Calculated properties

Calculations on C4H6EuN3O7 [P3221, no. 154] with r2SCAN+rVV10 yield an effective density of valence states at 300 K of 6.3e+20 per cm³, a distance to the next valence band of its spin of 0.06 eV and a distance to the valence top of the other spin of 0.04 eV. With DFT-PBEsol, we obtain for Li2Ga2Se3Te [C2, no. 5] a volume of 24.5 Å³ per atom. Calculations on Mg_Sc in Sc2Se2S [C2/m, no. 12] (2d position, fractional coordinates 0, 0.5, 0.5) with DD-RSH-CAM yield a transition level above valence band (0/-1) of 0.01 eV and a transition level below conduction band (0/-1) of 1.79 eV. With DFT (r2SCAN), we obtain for β-beryllium hydroxide an elastic constant (C11) of 105 GPa, an elastic constant (C12) of 5.0 GPa, an elastic constant (C13) of 40.3 GPa, an elastic constant (C22) of 121 GPa, an elastic constant (C23) of 51.7 GPa and an elastic constant (C33) of 98.6 GPa. Calculations on BaAg2Pb2 [I4/mmm, no. 139] with hybrid DFT (HSE06) yield a calculated band gap of 0.00 eV. Calculations on CaCoZnGa2 [P4/mmm] with DFT (r2SCAN) yield a net moment of 0.22 μB per atom. Calculations on ScZrCr4 [I-4m2, no. 119] with DFT (r2SCAN) (remark: The state that began with all its spins parallel has lost its moments, and lies 178 meV per spin above this order in r2SCAN, which is far less than parallel spins do in the model. So its spins don't follow the model, and none of these values can be relied on) yield a mean field temperature of 1660 K, a Curie Weiss temperature of -3040 K, a magnon bandwidth of 513 meV and a slowest magnon speed of 83 km/s. Calculations on Sr3LaIn4 [P4/mmm, no. 123] with DFT (r2SCAN) yield a shear modulus of 19.8 GPa, a Young's modulus of 49.8 GPa, a Poisson ratio of 0.26, a density of 5.45 g/cm³, a hydrostatic bulk modulus of 34.6 GPa and a universal anisotropy index of 2.4. Calculations on AgPtTeO6 [C2/c] with DFT (r2SCAN) yield an electron density of states mass of 2.0 m_e, an effective density of conduction states at 300 K of 7.1e+19 per cm³, a distance to the next conduction band of its spin of 2.31 eV, a hole mass of 2.0 m_e, a hole density of states mass of 4.2 m_e and an effective density of valence states at 300 K of 2.1e+20 per cm³. Calculations on TlHgIrCl6 [P312, no. 149] with r2SCAN+rVV10 yield a field gradient Vzz (Tl) of -5.46 ×10²¹ V/m², a field gradient's asymmetry (Tl) of 0.00, a field gradient Vzz (Cl) of 16.9 ×10²¹ V/m², a field gradient's asymmetry (Cl) of 0.90, a quadrupole coupling size (Cl) of 33.5 MHz and a highest NQR line (Cl) of 18.9 MHz. Calculations on Pb2Si5C [Cmm2, no. 35] with DFT-PBEsol yield a density of states within about 0.2 eV of the Fermi level of 0.309 states/eV per atom. With DFT (r2SCAN), we obtain for CoNiP [P4/nmm, no. 129] a field gradient Vzz (Co) of -0.48 ×10²¹ V/m², a field gradient's asymmetry (Co) of 0.00, a quadrupole coupling size (Co) of 4.85 MHz, a highest NQR line (Co) of 1.04 MHz, a field gradient Vzz (Ni) of 2.11 ×10²¹ V/m² and a field gradient's asymmetry (Ni) of 0.00. Calculations on Ti4MnRu3 [P4/mmm] with DFT (r2SCAN) yield a site moments (Mn) of 2.58 μB. Calculations on GaAl2P3 [Imm2, no. 44] with hybrid DFT (HSE06) yield a calculated least direct gap of 2.60 eV. Calculations on the (101) LuPt2Si2 surface [I4/mmm, no. 139] with DFT (r2SCAN) yield a work function of 3.73 eV. With r2SCAN with HSE06 band edges, we obtain for Pr_Sr in Sr3Al2P4 [C2/c, no. 15] (Wyckoff position 4e at (0, 0.1, 0.25)) (remark: further charges may be stable) a zero phonon line (hole capture at charge 0) of 1.66 eV, a relaxation energy (hole capture at charge 0) of 0.17 eV, an emission peak if radiative (hole capture at charge 0) of 1.50 eV and an emission width at 300 K (hole capture at charge 0) of 0.22 eV.